First-principles data

Task: estimate the r²SCAN result for monoclinic Sr₃WS₆ (C2/m, No. 12).
Answer: unit cell volume (Z = 2) 514.1 Å³